- ZnTa2O6 (P321): DFT (r2SCAN) binding energy per atom relative to free atoms (SOC included) 6.50 eV per atom
- Rb4PtSi2O7 (P-1): DFT (r2SCAN) binding energy per atom relative to free atoms (SOC included) 4.88 eV per atom
- Ca2ZnWO6 (C2/m): DFT (r2SCAN) binding energy per atom relative to free atoms (SOC included) 5.71 eV per atom